Simulation summary

DFT (r2SCAN) gives Sn4Mg (No. 14) an energy above hull (E_hull) of 154 meV per atom, an atomisation energy per atom of 2.87 eV atom⁻¹, a density of states at the Fermi energy of 0.36 per eV per atom, a bare electronic specific heat coefficient γ of 4.25 mJ/(mol K²), a calculated density of 5.81 g/cm3 and an E_form (SOC) of 0.076 eV atom⁻¹. PBEsol+DMFT predicts that Al5Co2Ta (No. 139) has an electronic specific-heat coefficient γ of 3.272 mJ/(mol K²). DFT (r2SCAN) predicts that double perovskite OsSm2LiO6 has a vibrational entropy at 50 K of 16 J/(mol K), a vibrational entropy at 100 K of 55 J/(mol K), a vibrational entropy at 200 K of 137 J/(mol K), a vibrational entropy at 298 K of 207 J/(mol K), a vibrational entropy at 600 K of 359 J/(mol K) and a vibrational entropy at 1000 K of 481 J/(mol K). r²SCAN+rVV10 predicts that defect chalcopyrite In2HgTe4 (No. 82) has a vibrational entropy at 50 K of 77.0 J/(mol K), a vibrational entropy at 100 K of 161.0 J/(mol K), a vibrational entropy at 200 K of 269.5 J/(mol K), a vibrational entropy at 298 K of 336.7 J/(mol K), a vibrational entropy at 600 K of 457.1 J/(mol K) and a vibrational entropy at 1000 K of 546.0 J/(mol K). DFT (r2SCAN) gives pyrochlore gadolinium ruthenate (Gd2Ru2O7) a Cv (T = 50 K) of 34 J/(mol K), a Cv (T = 100 K) of 87 J/(mol K), a Cv (T = 200 K) of 170 J/(mol K), a Cv (T = 298 K) of 214 J/(mol K), a Cv (T = 600 K) of 256 J/(mol K) and a Cv (T = 1000 K) of 267 J/(mol K). PBEsol+DMFT predicts that NiCoHfSi2 (No. 119) has an electronic specific-heat coefficient γ of 15.335 mJ/(mol K²). PBEsol+DMFT predicts that RhMnBaP2 (No. 22) has an electronic specific-heat coefficient γ of 8.470 mJ/(mol K²). Experiment gives BPO4 (I-4) at ambient pressure a linear thermal expansion coefficient of 9 10⁻⁶/K (298 to 1273 K). DFT (r2SCAN) gives cristobalite-type boron phosphate (BPO4) (No. 82) (under 12 GPa pressure) a lowest zone-center optical phonon frequency (negative if imaginary) of 299.9 cm⁻¹, a mean coefficient of linear thermal expansion at T = 300 K of 4.953 10⁻⁶/K, a Grüneisen parameter at 300 K of 0.649, a heat capacity at constant pressure (300 K) of 73.74 J/(mol K) and a S at 298.15 K of 53.988 J/(mol K). PBEsol+DMFT predicts that Cu4LiNi7 (No. 25) has an electronic specific-heat coefficient γ of 83.15 mJ/(mol K²). r²SCAN, harmonic, at constant volume gives Ni2LaGe2 (No. 139) a constant-volume heat capacity at 298 K (r2SCAN, harmonic approximation) of 118.5 J/(mol K). DFT (r2SCAN) predicts that Zn15V (No. 187) has an energy above hull (E_hull) of 21 meV per atom, an atomisation energy per atom of 1.68 eV atom⁻¹, a density of states at the Fermi energy of 0.26 per eV per atom, a bare electronic specific heat coefficient γ of 9.9 mJ/(mol K²) and a calculated density of 7.54 g/cm3. DFT (r2SCAN) gives Ni4FeNb (No. 216) an energy above hull (E_hull) of 97 meV per atom, an atomisation energy per atom of 5.08 eV atom⁻¹, a density of states at the Fermi energy of 1.23 per eV per atom, a bare electronic specific heat coefficient γ of 17.40 mJ/(mol K²) and a calculated density of 8.89 g/cm3. r²SCAN+rVV10 predicts that Sn2Ba3S7 (No. 14) has a vibrational entropy at 50 K of 72 J/(mol K), a vibrational entropy at 100 K of 178 J/(mol K), a vibrational entropy at 200 K of 335 J/(mol K), a vibrational entropy at 298 K of 443 J/(mol K), a vibrational entropy at 600 K of 643 J/(mol K) and a vibrational entropy at 1000 K of 794 J/(mol K). DFT (r2SCAN) predicts that Ga5W2 (No. 127) has a vibrational entropy at 50 K of 25.2 J/(mol K), a vibrational entropy at 100 K of 86.1 J/(mol K), a vibrational entropy at 200 K of 184.1 J/(mol K), a vibrational entropy at 298 K of 248.5 J/(mol K), a vibrational entropy at 600 K of 367.5 J/(mol K) and a vibrational entropy at 1000 K of 455.7 J/(mol K). r²SCAN+U predicts that Fe2GeO4 (iron orthogermanate) (No. 88) has a Cv (T = 50 K) of 14.0 J/(mol K), a Cv (T = 100 K) of 51.8 J/(mol K), a Cv (T = 200 K) of 106.4 J/(mol K), a Cv (T = 298 K) of 134.4 J/(mol K), a Cv (T = 600 K) of 162.4 J/(mol K) and a Cv (T = 1000 K) of 170.1 J/(mol K). PBEsol+DMFT gives CoAl (cobalt aluminide) (No. 59) an electronic specific-heat coefficient γ of 6.552 mJ/(mol K²). PBEsol+DMFT gives Co4Al3Si (P4/mmm) an electronic specific-heat coefficient γ of 23.096 mJ/(mol K²). DFT (r2SCAN) gives Mo3VNb4 (No. 47) an energy above hull (E_hull) of 25 meV per atom, an atomisation energy per atom of 6.00 eV atom⁻¹, a density of states at the Fermi energy of 0.78 per eV per atom, a bare electronic specific heat coefficient γ of 14.64 mJ/(mol K²) and a calculated density of 8.91 g/cm3. DFT (r2SCAN) predicts that Pt3Nb2Ta (No. 51) has an energy above hull (E_hull) of 0.0 meV per atom, an atomisation energy per atom of 7.03 eV atom⁻¹, a density of states at the Fermi energy of 0.44 per eV per atom, a bare electronic specific heat coefficient γ of 6.30 mJ/(mol K²), a calculated density of 16.3 g/cm3 and an E_form (SOC) of -0.713 eV atom⁻¹. DFT (r2SCAN) gives CrCu3O6 (No. 148) a vibrational entropy at 50 K of 11 J/(mol K), a vibrational entropy at 100 K of 46 J/(mol K), a vibrational entropy at 200 K of 127 J/(mol K), a vibrational entropy at 298 K of 199 J/(mol K), a vibrational entropy at 600 K of 352 J/(mol K) and a vibrational entropy at 1000 K of 474 J/(mol K). DFT (r2SCAN) predicts that Ni3Sn2 with 1 of 12 Ni atoms replaced by Co has a volumetric change from elements to compound of -14.2 %, an energy of formation ΔEf of -0.235 eV/atom and an energy relative to competing phases of 0.019 eV/atom. DFT (r2SCAN) predicts that ordered Zr0.5Ti0.5Au2 (No. 123) has an energy above hull (E_hull) of 12 meV per atom, an atomisation energy per atom of 4.56 eV atom⁻¹, a density of states at the Fermi energy of 0.35 per eV per atom, a bare electronic specific heat coefficient γ of 2.46 mJ/(mol K²), a calculated density of 14.36 g/cm3 and an E_form (SOC) of -0.582 eV atom⁻¹. DFT (r2SCAN) predicts that Ni14FeMn (No. 123) has an energy above hull (E_hull) of 17 meV per atom, an atomisation energy per atom of 4.64 eV atom⁻¹, a density of states at the Fermi energy of 1.05 per eV per atom, a bare electronic specific heat coefficient γ of 39.7 mJ/(mol K²) and a calculated density of 9.00 g/cm3. PBEsol+DMFT gives Al3RhNb2 (No. 194) an electronic specific-heat coefficient γ of 12.210 mJ/(mol K²). PBEsol+DMFT predicts that NiCoFe2 (No. 22) has an electronic specific-heat coefficient γ of 68.52 mJ/(mol K²). DFT (r2SCAN) predicts that SnZr6Te (No. 200) has an energy above hull (E_hull) of 92 meV per atom, an atomisation energy per atom of 5.37 eV atom⁻¹, a density of states at the Fermi energy of 1.13 per eV per atom, a bare electronic specific heat coefficient γ of 21.20 mJ/(mol K²), a calculated density of 7.44 g/cm3 and an E_form (SOC) of -0.405 eV atom⁻¹. DFT (r2SCAN) gives ThP7 (thorium heptaphosphide) (No. 19) an atomisation energy per atom of 4.16 eV atom⁻¹, a density of states at the Fermi energy of 0.11 per eV per atom, a bare electronic specific heat coefficient γ of 2.16 mJ/(mol K²), a calculated density of 4.90 g/cm3 and an E_form (SOC) of -0.459 eV atom⁻¹. DFT (r2SCAN) predicts that AlMoMn2 (No. 123) has an energy above hull (E_hull) of 125 meV per atom, an atomisation energy per atom of 4.00 eV atom⁻¹, a density of states at the Fermi energy of 0.59 per eV per atom, a bare electronic specific heat coefficient γ of 5.60 mJ/(mol K²) and a calculated density of 6.63 g/cm3. r²SCAN+U predicts that ilmenite-type NiMnO3 (R-3) has a Cv (T = 50 K) of 5.5 J/(mol K), a Cv (T = 100 K) of 25.5 J/(mol K), a Cv (T = 200 K) of 65.5 J/(mol K), a Cv (T = 298 K) of 89.0 J/(mol K), a Cv (T = 600 K) of 114.0 J/(mol K) and a Cv (T = 1000 K) of 120.5 J/(mol K). DFT (r2SCAN) gives Co2YBC (No. 63) an energy above hull (E_hull) of 162 meV per atom, an atomisation energy per atom of 5.73 eV atom⁻¹, a density of states at the Fermi energy of 0.56 per eV per atom, a bare electronic specific heat coefficient γ of 6.60 mJ/(mol K²) and a calculated density of 6.71 g/cm3. r²SCAN+U predicts that ZnV3O8 (Iba2) has a vibrational entropy at 50 K of 12 J/(mol K), a vibrational entropy at 100 K of 50 J/(mol K), a vibrational entropy at 200 K of 142 J/(mol K), a vibrational entropy at 298 K of 220 J/(mol K), a vibrational entropy at 600 K of 392 J/(mol K) and a vibrational entropy at 1000 K of 535 J/(mol K). DFT (r2SCAN) predicts that antiperovskite Mg3SbN has a vibrational entropy at 50 K of 7.5 J/(mol K), a vibrational entropy at 100 K of 32.0 J/(mol K), a vibrational entropy at 200 K of 83.5 J/(mol K), a vibrational entropy at 298 K of 124.0 J/(mol K), a vibrational entropy at 600 K of 204.5 J/(mol K) and a vibrational entropy at 1000 K of 266.5 J/(mol K).